Calculated properties

With WC, we obtain for Zn substituting for Sn in Ti3Sn (space group Pm-3m) (1 in 8) a density of states within about 0.4 eV of the Fermi level of 1.470 states/eV per atom. With rVV10, we obtain for an Al_Sn center (site 3 of 3) in TiSn3S4Se4 (space group Pm) (1 in 6) a density of states within about 0.4 eV of the Fermi level of 0.430 states/eV per atom. With DFT-r2SCAN, we obtain for Hf2NiGa3 (space group R-3m) a density of states within about 0.4 eV of the Fermi level of 0.661 states/eV per atom. Calculations on MoWCoNi2Si4 (space group C2) with DFT-r2SCAN yield a density of states within about 0.4 eV of the Fermi level of 0.454 states/eV per atom. Calculations on Mg2AgAu3Zn10 (space group Cm) with DFT-PBEsol yield a density of states within about 0.4 eV of the Fermi level of 0.267 states/eV per atom. With r2SCAN+rVV10, we obtain for a neutral Sc_Mn center in ScMnAl (space group Imma) (36-atom cell) a density of states within about 0.4 eV of the Fermi level of 0.900 states/eV per atom, a spin polarisation near the Fermi level of -36.53 %, a net spin moment of the cell of 25.33 μB and a largest spin moment on one atom of 3.077 μB. With DFT-PBEsol, we obtain for Zr4Si4Te2SeS (space group Aem2) a density of states within about 0.4 eV of the Fermi level of 0.195 states/eV per atom and an energy relative to the I4mm order of 4.597 meV/atom. With DFT-HSE06, we obtain for Pt2NiAl3 (space group P-4m2) a density of states within about 0.4 eV of the Fermi level of 0.347 states/eV per atom. Calculations on an As_Ge center in ordered Sn0.4Ge0.2Si0.4 (space group C2/m) (1 in 6) with DFT-PBEsol yield a density of states within about 0.4 eV of the Fermi level of 0.292 states/eV per atom. With DFT-PBEsol, we obtain for a neutral V_Mn center (site 1 of 3) in Nb6Mn5Ru (space group Immm) (24-atom cell) a density of states within about 0.4 eV of the Fermi level of 0.591 states/eV per atom. Calculations on HfZrPt4Ni2 (space group I4/mmm) with SG4 yield a density of states within about 0.4 eV of the Fermi level of 0.324 states/eV per atom and a highest zone-centre vibration of the computed cell of 223.6 cm⁻¹. Calculations on ordered Mg0.5Cd0.5Te (space group P-6m2) (2 + 2 superlattice) with DFT-PBEsol yield a density of states within about 0.4 eV of the Fermi level of 0.184 states/eV per atom.